Simulation summary

DFT (r2SCAN) gives Hf3Mn2Cu in P4/mmm an energy above hull (E_hull) of 111 meV/atom, an atomisation energy per atom of 4.97 eV/atom, a density of states at the Fermi energy of 0.90 per eV per atom, a Sommerfeld parameter γ from the bare DOS at E_F of 12.78 mJ/(mol K²), a volumetric mass density of 11.17 g cm⁻³ and a SOC-corrected formation energy of -0.072 eV/atom.